DFT (r2SCAN) run on triclinic Mn2Fe5 in No. 2 finished: occupation n_3d per Mn atom = 5.7, normalized first moment of the occupied Mn 3d projected density of states about EF = -2.87 eV, occupation n_3d per Fe atom = 6.8, normalized first moment of the occupied Fe 3d projected density of states about EF = -2.56 eV
DFT (r2SCAN) run on rhombohedral NaHF2 in No. 166, at 300 K finished: heat capacity at constant volume (Cv) = 2.42 MJ/(m³ K)
r²SCAN+U run on monoclinic NaCoRuCl6 in No. 5 finished: Curie–Weiss θ = -1.7 K
DFT-PBEsol run on tetragonal W3Fe5 in No. 123 finished: magnetization M = 1.1 μB per atom
hybrid DFT (HSE06) run on monoclinic Mg5ZnO6 in No. 12, O 1s core level finished: binding energy below the valence band edge = 526.93 eV
r²SCAN with HSE06 band edges run on orthorhombic YCuS2 in No. 62, Cl substitutional on S, site 4c at 0.3 0.25 0.26, in the growth that favours it most (remark: further charges may be stable) finished: E_f(q = +1, EF = E_VBM) = -0.54 eV, E_f(q = -1, EF = E_VBM) = 4.61 eV, E_f(q = -3, EF = E_VBM) = 10.89 eV
r²SCAN+rVV10 run on barium zinc fluoride (110) on germanium selenide (100) finished: ideal work of separation = 0.263 J/m^2, smallest cross-interface atomic separation = 2.54 Å, interfacial dipole energy = 0.343 eV
DFT (r2SCAN) run on orthorhombic Nb2B3 in No. 63, (110) surface plane, Nb termination above Nb and B finished: average surface stress (fxx + fyy)/2 (positive in tension) = 2.5 N/m
r²SCAN + SOC run on LaTiNbO6 in C2, holes finished: Seebeck coefficient at 300 K and a carrier concentration of 1e+18 cm⁻³ = 702 μV/K, Seebeck coefficient at 300 K and a carrier concentration of 1e+19 cm⁻³ = 504 μV/K, Seebeck coefficient at 300 K and a carrier concentration of 1e+20 cm⁻³ = 310 μV/K, Seebeck coefficient at 300 K and a carrier concentration of 1e+21 cm⁻³ = 138 μV/K
hybrid DFT (HSE06) run on tetragonal Mn2P in No. 129 (remark: not the ground state; doubtful) finished: minimum optical phonon frequency ω_min at the Γ point (imaginary modes negative) = 110.1 1/cm
DFT (r2SCAN) run on monoclinic Pb2MgSn3Se6 in No. 12 finished: E_form = -0.6 eV/atom
MACE-MPA-0 (machine-learned potential) run on tetragonal NiRhAl4 in No. 123 finished: polycrystalline shear modulus in the Voigt-Reuss-Hill approximation = 42.92 GPa, Hill-averaged Young's modulus = 113.4 GPa, energy relative to the composition-weighted average of RhAl2 and NiAl2 in their Fm-3m forms = 3.692 meV/atom, Hill-averaged Poisson ratio = 0.321, polycrystalline P-wave velocity = 5.926 km/s, shear sound speed (polycrystalline) = 3.045 km/s
DFT (r2SCAN) run on TiPdGe/AlGaN2(000-1) stack finished: interface energy = 0.21 J/m^2
hybrid DFT (HSE06) run on monoclinic C20H28MnNa2O26 in No. 12 finished: maximum magnitude of the atomic-sphere moment μ(Mn) = 4.26 Bohr magnetons
hybrid DFT (HSE06) run on 4H-SiC in No. 186, pair made of an As substitutional on Si and a P substitutional on C (remark: As_Si–P_C(0) can rearrange into a lower defect; shallow levels aren't counted) finished: lowest stable net charge = 0 e
DFT (r2SCAN) run on rhombohedral BaNb2V2O11 in No. 166 finished: isotropic average of the electronic dielectric tensor = 4.43
DFT (r2SCAN) run on tetragonal Sc4MnPt5 in No. 123 finished: Vzz at the Mn nucleus = 0.89 ×10²¹ V/m², Mn quadrupolar asymmetry parameter ηQ = 0.00, size of the Mn NMR quadrupolar coupling CQ = 7.12 MHz, highest ν_NQR(Mn) = 2.14 MHz
DFT (r2SCAN) run on rhombohedral KCu2BiCl6 in No. 148 finished: volume = 29 A^3/atom
hybrid DFT (HSE06) run on tetragonal Cu4SnSb in No. 123, on the lattice of Ag4SnSb finished: calculated energy gap = 0.0 eV
r²SCAN+rVV10 shifted to the HSE06 gap run on K2NaUTe4 in P2/m finished: real part of the refractive index for E ∥ b at 589 nm = 2.36, refractive index at 589 nm for light polarized at 53° to a = 2.40, 589 nm refractive index for polarization 35° off the c-axis = 3.07
vdW-DF2 run on trigonal MgZn3Se2Te2 in No. 156, -2.4% biaxial strain in the (0001) plane finished: minimum optical phonon frequency ω_min at the Γ point (imaginary modes negative) = 33.37 1/cm
DFT (r2SCAN) run on orthorhombic CaAgO2 in No. 51 finished: unscreened Drude plasma frequency ħω_p = 3.68 eV, minimum principal-axis bare plasma energy ħω_p,min = 1.31 eV, position of the lowest plasmon resonance = 3.25 eV, optical transparency window width ΔE above the plasmon = 0.00 eV, opaque-surface solar absorptance α_sol = 57 %, visible transmittance T_vis at a film thickness of 10 nm = 54 %
DFT (r2SCAN) run on Hf2Pd3Zn in P4mm finished: interband contribution to ε2 at 0.5 eV = 54, interband contribution to ε2 at 0.75 eV = 19, interband contribution to ε2 at 1 eV = 16, interband contribution to ε2 at 1.25 eV = 16, interband contribution to ε2 at 1.5 eV = 15, interband contribution to ε2 at 2 eV = 13
CHGNet 0.3.0 (machine-learned potential) run on monoclinic MgZnPbSnS4 in No. 10, +2.4% uniaxial strain along [010], other dimensions held finished: minimum optical phonon frequency ω_min at the Γ point (imaginary modes negative) = -90.17 1/cm
TM run on monoclinic CsZnAs in No. 12, (010) surface plane, 8.3 Å film finished: E_vac − E_CBM = 1.6 eV
r²SCAN+SOC run on tetragonal MoNiAl2 in No. 123 finished: average DOS within approximately ±0.2 eV of the Fermi level = 0.393 states/eV per atom
r²SCAN with HSE06 band edges run on monoclinic TaVO5 in No. 14, native Ta interstitial (remark: further charges may be stable) finished: number of singly occupied orbitals in the +5 charge state = 0.00, number of singly occupied orbitals in the +4 charge state = 1
DFT (r2SCAN) run on Sc2SbP in R-3m finished: DOS(EF) = 0.18 per eV per atom
r²SCAN+rVV10 with HSE06 band edges run on silicon carbide (11−20) (4H type)–gold(001) interface finished: n-type Schottky barrier = 1.66 eV [measured: Au on SiC: Schottky barrier for electrons = 1.95 eV (300 K, n-type)]
DFT (r2SCAN) run on hexagonal Ti6NiAs2 in No. 189 finished: average DOS within approximately ±0.2 eV of the Fermi level = 0.750 states/eV per atom
r²SCAN+SOC run on orthorhombic Pd2In in No. 62 finished: average DOS within approximately ±0.4 eV of the Fermi level = 0.392 states/eV per atom
DFT (r2SCAN) run on tetragonal YPaN2Te in No. 107 finished: volume = 20 A^3/atom